DFT (r2SCAN) predicts that LuCu3Ga2 [Cmmm, no. 65] has a net moment of 0.00 μB/formula unit.
r2SCAN+U gives Ba2YCo2F11 [P3_2, no. 145] a magnetic moment of 0.00 μB/formula unit.
r2SCAN+rVV10 gives KHTeOF4 [P21] a total magnetic moment of 0.00 μB/formula unit.
DFT (r2SCAN) predicts that HfFeSi3 [Pnma] has a total spin moment per formula unit of 0.00 μB.
r2SCAN+rVV10 gives Ag2BiCl6 [P4_2/mnm, no. 136] a total magnetic moment per formula unit of 1.0 μB.
r2SCAN+rVV10 gives GaMoTe2Se [R3m, no. 160] a net moment of 0.00 μB per formula unit.
r2SCAN+rVV10 gives MnS [R-3m] a magnetic moment of 0.00 μB per formula unit.
DFT (r2SCAN) predicts that Ti2VN3 [C2/m, no. 12] has a net magnetic moment per formula unit of 0.00 μB.
DFT (r2SCAN) gives Pd6CoAl2 [Fmmm, no. 69] (remark: another spin order may be lower) a total magnetic moment per formula unit of 2.56 μB.
DFT (PBEsol) gives Rb2MnHgF6 [Fm-3m] (remark: other calculations of this phase find no net moment) a total magnetic moment of 3.0 μB per formula unit.
DFT-LDA gives Ni2AuCu [P4/mmm] (remark: another spin order may be lower) a total magnetic moment per formula unit of 0.66 μB.
DFT (PBE) gives Co2HfSiGe [Pbcm, no. 57] a magnetic moment per formula unit of 0.00 μB.
DFT (r2SCAN) predicts that W2Ni15AlSb2 [R-3m, no. 166] has a total spin moment per formula unit of 0.00 μB.
hybrid DFT (HSE06) gives Hf7Ti3O20 [P2/c, no. 13] a magnetic moment of 0.00 μB per formula unit.
DFT (PBEsol) predicts that EuS [Fm-3m, no. 225] has a net moment per formula unit of 6.91 μB.
DFT (r2SCAN) predicts that L12 Ni3Cu has a net magnetic moment of 1.71 μB per formula unit.
r2SCAN+rVV10 gives AgZnInTe3 [Cm, no. 8] a net moment of 0.00 μB per formula unit.
r2SCAN+U gives Mn3CrO6 [C2/m, no. 12] (remark: the magnetic order is undecided) a total spin moment of 5.5 μB/formula unit.
DFT (r2SCAN) predicts that K3In2Te4 [Pnnm, no. 58] has a net magnetic moment per formula unit of 0.00 μB.
DFT-LDA predicts that Fe2Ga2Te5 [P-3m1, no. 164] (remark: not the ground state) has a magnetic moment of 2.80 μB/formula unit.
r2SCAN+U+rVV10 predicts that CoInF7 [Cm, no. 8] has a net magnetic moment per formula unit of 0.00 μB.
DFT (PBEsol) predicts that CoFe3Cu [P2/m, no. 10] (remark: another spin order may be lower) has a total magnetic moment of 8.40 μB/formula unit.
DFT (r2SCAN) predicts that Sr3Y2Sb4 [P1, no. 1] has a total magnetic moment of 0.00 μB per formula unit.
DFT (r2SCAN) predicts that Li3NbO4 [P-43m, no. 215] has a total spin moment of 0.00 μB/formula unit.